We ran r2SCAN on an Os atom occupying a Ru lattice site in half-Heusler VRuSb [F-43m, #216] (1 in 8) and found that its lattice constant a is 6.012 Å, its mean distance from the doped site to its 8 nearest neighbours is 2.609 Å and its change in volume per atom is 0.237 %.
We ran r2SCAN on LaYNi4In2 [P-6m2] and found that its lattice constant a is 4.402 Å, its lattice constant c is 8.955 Å, its density is 7.647 g/cm³ and its mean distance to the nearest neighbour is 2.650 Å.
When SnGeTe2 [C2, #5] is calculated with r2SCAN, the lattice constant a is 7.551 Å, the lattice constant b is 13.68 Å and the lattice constant c is 7.550 Å.
When Sn5S6Te4 [P3m1, #156] (+1.6% biaxial strain in the (0001) plane) is calculated with r2SCAN+D3(BJ), the lattice constant a is 3.892 Å, the lattice constant c is 30.82 Å, the density is 5.325 g/cm³, the mean distance to the nearest neighbour is 2.712 Å, the shortest distance from Te to its first shell of neighbours is 2.886 Å and the longest distance from Te to its first shell of neighbours is 2.895 Å.